Computed values

Formula	Symmetry	Theory	Result	experiment
monoclinic BiLaO2Se	No. 11	DFT (r2SCAN)	energy above hull 48 meV/atom; cohesive energy 5.08 eV/atom; density 7.18 g/cm³; formation energy with spin-orbit coupling -2.105 eV/atom	-
triclinic AgNpO5Se	No. 2	r²SCAN+U	energy above hull 0.0 meV/atom; density 7.02 g/cm³	-
In6I5Cl	C2/m	r²SCAN+rVV10	energy above hull 61 meV/atom; cohesive energy 2.58 eV/atom; density 5.11 g/cm³; formation energy with spin-orbit coupling -0.527 eV/atom	-
orthorhombic CuF2	No. 62	r²SCAN+U	energy above hull 54 meV/atom; density 4.80 g/cm³	CuF2 (P21/c): density 4.85 g/cm³
tetragonal C29H32N4O4	No. 82	r²SCAN+rVV10	energy above hull 192 meV/atom; cohesive energy 4.90 eV/atom; density 1.30 g/cm³	-
orthorhombic Cs4H2BrF	No. 74	r²SCAN+rVV10	energy above hull 64 meV/atom; cohesive energy 2.60 eV/atom; density 3.85 g/cm³	-
triclinic C8H6N2O2	No. 2	r²SCAN+rVV10	energy above hull 299 meV/atom; cohesive energy 5.20 eV/atom; density 1.56 g/cm³	-
Li3CaCrN3	R-3	DFT (r2SCAN)	energy above hull 1 meV/atom; cohesive energy 3.94 eV/atom; density 2.98 g/cm³	-
monoclinic Mn2Na2S3	No. 15	DFT (r2SCAN)	energy above hull 0.0 meV/atom; cohesive energy 3.74 eV/atom; density 2.83 g/cm³	-
trigonal ZnMgSrF6	No. 163	DFT (r2SCAN)	energy above hull 17 meV/atom; cohesive energy 4.68 eV/atom; density 3.87 g/cm³	-
rhombohedral BaF3	No. 166	DFT (r2SCAN)	energy above hull 13 meV/atom; cohesive energy 4.30 eV/atom; density 5.36 g/cm³	-
RaBe(PO4)F	Cc	DFT (r2SCAN)	energy above hull 0.0 meV/atom; cohesive energy 5.77 eV/atom; density 5.56 g/cm³; formation energy with spin-orbit coupling -3.158 eV/atom	-